First-principles data

PET-MAD-S 1.6 (machine-learned potential) gives BeAg2SnSe4 (I-42m) (+2% biaxial strain in the (001) plane, other dimensions held) an energy relative to the unstrained cell of 6.453 meV/atom and a mean in-plane stress, positive in tension of 2.013 GPa.

PET-MAD-S 1.6+D3(BJ) (machine-learned potential) predicts that ordered Mg0.5Cd0.5S0.25Se0.75 (#156) (biaxially strained by +2% in the (11-20) plane, cell otherwise fixed) has an energy relative to the unstrained cell of 7.520 meV/atom and a mean in-plane stress, positive in tension of 2.191 GPa.

PET-OMat-S (machine-learned potential) predicts that Hf2Si (I4/mcm) (-1.5% uniaxial strain along [100]) has an energy relative to the unstrained cell of 2.659 meV/atom and a uniaxial stress, positive in tension of -2.979 GPa.

MACE-MPA-0 (machine-learned potential) gives ScTaCoSi2 (#12) (biaxial ε_∥ = -1%, (010) plane) an energy relative to the unstrained cell of 2.776 meV/atom and a mean in-plane stress, positive in tension of -3.017 GPa.

SevenNet-l3i5 (machine-learned potential) predicts that Sr3Ta2TiO9 (#164) (-0.8% [11-20] uniaxial strain) has an energy relative to the unstrained cell of 0.441 meV/atom and a uniaxial stress, positive in tension of -1.346 GPa.

r²SCAN gives CdAlSiN3 (P21) (+3% biaxial strain in the (100) plane) an energy relative to the unstrained cell of 24.01 meV/atom and a mean in-plane stress, positive in tension of 11.06 GPa.

GGA-PBEsol gives In3AlP2As2 (Amm2) (+1.5% uniaxial strain along [001], other dimensions held) an energy relative to the unstrained cell of 1.632 meV/atom and a uniaxial stress, positive in tension of 1.369 GPa.

HSE06 predicts that NbAs2 (#12) (biaxially strained by +2.4% in the (001) plane, cell otherwise fixed) has an energy relative to the unstrained cell of 21.91 meV/atom and a mean in-plane stress, positive in tension of 7.883 GPa.